Calculated properties

compound & symmetry & case & functional & mean electron effective mass [electron masses] \\
\hline
YScO3 & P63/mmc & - & r²SCAN & 0.92 \\
SnGeS4 & P2221 & 2 + 2 superlattice & HSE & 0.46 \\